DFT results

According to r²SCAN, Rb4AgAu3 (space group #229) has a density ρ of 6.14 g/cm^3, a decomposition energy ΔEd (compound minus competing phases) of 66 meV/atom, an atomization energy per atom of 2.20 eV/atom and a total density of states (TDOS) at EF of 0.01 per eV per atom.

According to r2SCAN+D3(BJ), PtN2O2 (space group #166) (+4.5% (0001) biaxial strain) has a lowest zone-center optical phonon frequency (negative if imaginary) of 65.19 cm⁻¹.

According to r2SCAN+rVV10, GeNF (space group Cmc21) has a monolayer thickness t (top to bottom atomic plane) of 4.57 Å, an interlayer d-spacing of the bulk of 4.82 Å and a shortest interlayer contact of 2.59 Å.

At the r²SCAN level, SrInAlO4 (space group R-3) shows a total magnetic moment per atom of 0.00 μB/atom.